First-principles data

- AuRhS2 (space group C2/m): DFT (r2SCAN) total spin moment per formula unit 0.00 μB
- Ta3VPt9Cu3 (space group P-6m2): DFT-PBE (remark: another spin order may be lower) net moment 2.99 μB per formula unit
- AgBrCl (space group C2/m): r2SCAN+rVV10 magnetic moment per formula unit 0.00 μB
- CaBrCl (space group Pmn2_1): r2SCAN+rVV10 total spin moment 0.00 μB per formula unit
- thortveitite-type Mn2P2O7 (space group C2/m): r2SCAN+U net moment 0.00 μB per formula unit
- Gd2EuPd9As6 (space group C2/m): PBE+U (remark: another spin order may be lower) total spin moment 7.27 μB/formula unit
- MnCd2Ge (space group P-42m): DFT-PBE (remark: another spin order may be lower) net magnetic moment 1.59 μB per formula unit
- MnAlSi (space group P4/nmm): optPBE-vdW magnetic moment 1.58 μB/formula unit
- Pb2As2O7 (space group C2): DFT (r2SCAN) magnetic moment per formula unit 0.00 μB
- KLiMoO4 (space group P6_3): DFT (r2SCAN) total magnetic moment per formula unit 0.00 μB
- KCaF3 (space group Pm-3m): vdW-DF-cx total spin moment per formula unit 0.00 μB
- Sc3RuLi2 (space group P4/mmm): optB88-vdW (remark: doubtful) net moment per formula unit 0.00 μB